DFT results

| Formula | Symmetry | Functional | Mean separation ⟨d⟩ between tin and its 3 closest neighbors [Å] |
|---|---|---|---|
| Cs2SrSn2Se4 | C2/m | r²SCAN | 2.747 |